At the r2SCAN+U level, FeHfF6 in P-1, triclinic shows an antiferromagnetic ordering temperature of 2.2 K, a mean-field transition temperature TMF of 2.8 K, a Curie–Weiss temperature of -3.3 K, a bandwidth of the spin-wave dispersion of 0.40 meV and a highest magnon speed of 0.28 km s⁻¹. According to r2SCAN, MnAl12 in Im-3 has an antiferromagnetic ordering temperature of 463 K and a mean-field transition temperature TMF of 594 K. According to r2SCAN, FePdAl2 in P4/mmm has an antiferromagnetic ordering temperature of 639 K, a mean-field transition temperature TMF of 981 K, a Curie–Weiss temperature of -1200 K, a bandwidth of the spin-wave dispersion of 487 meV and a highest magnon speed of 190 km s⁻¹. At the r2SCAN level, V5In in Cmmm, orthorhombic shows an antiferromagnetic ordering temperature of 865 K, a mean-field transition temperature TMF of 1120 K, a Curie–Weiss temperature of -350 K, a bandwidth of the spin-wave dispersion of 530 meV, a highest magnon speed of 110 km s⁻¹ and a velocity of the slowest spin waves of 78 km s⁻¹. According to r2SCAN+U, Na4CoO3 in Cc, monoclinic has an antiferromagnetic ordering temperature of 5.6 K, a mean-field transition temperature TMF of 17 K, a Curie–Weiss temperature of -5.4 K, a bandwidth of the spin-wave dispersion of 4.3 meV, a highest magnon speed of 1.3 km s⁻¹ and a velocity of the slowest spin waves of 0.27 km s⁻¹. At the r2SCAN+U level, manganese selenate (MnSeO4) in Cmcm, orthorhombic shows an antiferromagnetic ordering temperature of 26 K, a mean-field transition temperature TMF of 35 K, a Curie–Weiss temperature of -52 K, a bandwidth of the spin-wave dispersion of 5.1 meV, a highest magnon speed of 2.6 km s⁻¹ and a velocity of the slowest spin waves of 0.53 km s⁻¹. As measured, MnSeO4 (Cmcm) has a Néel temperature of 20.5 K (α, NiSO4 type). At the r2SCAN+U level, melilite-type Ba2MnSi2O7 shows an antiferromagnetic ordering temperature of 3.3 K, a mean-field transition temperature TMF of 5.7 K, a Curie–Weiss temperature of -5.5 K, a bandwidth of the spin-wave dispersion of 0.61 meV, a highest magnon speed of 0.36 km s⁻¹ and a velocity of the slowest spin waves of 0.09 km s⁻¹. According to r2SCAN, Li3RhO4 in C2/m has an antiferromagnetic ordering temperature of 45 K, a mean-field transition temperature TMF of 71 K, a Curie–Weiss temperature of 8.9 K, a bandwidth of the spin-wave dispersion of 34 meV, a highest magnon speed of 6.0 km s⁻¹ and a velocity of the slowest spin waves of 1.1 km s⁻¹. At the r2SCAN level, Ti3Pd2Pt in P4/mmm, tetragonal shows an antiferromagnetic ordering temperature of 139 K, a mean-field transition temperature TMF of 338 K, a Curie–Weiss temperature of 256 K, a bandwidth of the spin-wave dispersion of 613 meV and a highest magnon speed of 10 km s⁻¹. According to r2SCAN, LiMgIrO4 in Imma, orthorhombic has an antiferromagnetic ordering temperature of 91 K, a mean-field transition temperature TMF of 122 K, a Curie–Weiss temperature of -49 K, a bandwidth of the spin-wave dispersion of 48 meV, a highest magnon speed of 14 km s⁻¹ and a velocity of the slowest spin waves of 7.3 km s⁻¹. According to r2SCAN, Ba2Gd(BO3)2Cl in P2_1/m, monoclinic has an antiferromagnetic ordering temperature of 0.62 K, a mean-field transition temperature TMF of 3.0 K, a Curie–Weiss temperature of -3.8 K, a bandwidth of the spin-wave dispersion of 0.19 meV and a highest magnon speed of 0.075 km s⁻¹. According to r2SCAN+U, YScCr2O6 in R3 has an antiferromagnetic ordering temperature of 34 K, a mean-field transition temperature TMF of 60 K, a Curie–Weiss temperature of -53 K, a bandwidth of the spin-wave dispersion of 11 meV, a highest magnon speed of 3.3 km s⁻¹ and a velocity of the slowest spin waves of 1.5 km s⁻¹.